Computed values

## HgSrO₂ (R3̄m, #166)
r²SCAN results
effective hole mass parallel to the ab plane: 2.8 mₑ
hole effective mass along the c axis: 0.91 mₑ